Calculated properties

| Crystal | Space group | System | Functional | Result |
|---|---|---|---|---|
| LaOI | P4/nmm, #129 | 600 K | r²SCAN+rVV10 | cubic-to-harmonic force ratio in percent at classical thermal displacements 21; 100 × τ_4ph⁻¹/τ_total⁻¹ for heat-carrying modes 16; wave-like tunneling share of κ_L in percent 4 |
| BaPbGa4O8 | Pm, #6 | in the BaPbAl4O8 lattice | DFT-HSE06 | theoretical lowest direct band-gap energy E_dir 4.944 eV |
| CuMn5Te8 | F-43m | - | r²SCAN+rVV10 | largest atomic magnetic moment 4.21 μ_B; saturation magnetisation μ_0M_s 0.62 T; unsigned degree of spin polarisation at E_F 100 %; energetic preference for ferromagnetism over the lowest-lying alternative ordering 12.7 meV per magnetic atom |
| Lu3Pd | Pnma, #62 | - | r²SCAN+rVV10 | formation enthalpy -0.48 eV atom⁻¹ |
| Cu4SnGeTe6 | Cm | +0.5% uniaxial strain along [010] | DFT-r2SCAN | DOS near E_F (about ±0.4 eV) 0.188 states/eV per atom; energy relative to the unstrained structure 0.139 meV per atom; applied uniaxial stress (σ > 0 for tension) 0.367 GPa |
| Sc3Te3Se | I4132, #214 | - | r²SCAN+rVV10 | V_zz at the Sc nucleus -2.82 ×10²¹ V/m²; EFG asymmetry parameter η at the Sc site 0.19; absolute value of the nuclear quadrupole coupling constant of scandium 15.0 MHz; highest Sc NQR frequency 3.21 MHz; V_zz at the Te nucleus 4.42 ×10²¹ V/m²; EFG asymmetry parameter η at the Te site 0.62 |
| Sc2TiZn | P4/mmm, #123 | - | MACE-MPA-0 (machine-learned potential) | frequency of the lowest Γ-point optical mode (negative values denote imaginary frequencies) 130.1 cm-1 |
| Mn(SO2)2(AsF6)2 | Fdd2, #43 | - | r²SCAN+U | total magnetic moment per atom 0.00 μ_B/atom |